PET-OMAD-S (machine-learned potential) run on 4H-silicon carbide (SiC), at 5 GPa finished: S_298.15 = 17.002 J/(mol K); vs experiment: SiC (hexagonal α, P63mc) at ambient pressure: standard entropy 16.48 J/(mol K) (298 K)
r2SCAN+rVV10 run on BaYb2Se4 (#62) finished: hull distance = 5 meV/atom, energy of cohesion = 4.57 eV per atom, total density of states (TDOS) at EF = 0.94 per eV per atom, unrenormalized Sommerfeld coefficient γ0 = 15.54 mJ/(mol K²), calculated density = 6.77 g/cm^3, SOC-corrected formation energy = -2.094 eV per atom; vs experiment: density 6.86 g/cm³ (CaFe2O4 type, X-ray)
r2SCAN, harmonic, at constant volume run on HfAsTe (#71) finished: harmonic heat capacity CV at 298 K (r2SCAN) = 71.7 J/(mol K)
PBEsol+DMFT run on Pt4CoNi (#129), 2 + 2 superlattice finished: Sommerfeld parameter γ = 69.72 mJ/(mol K²)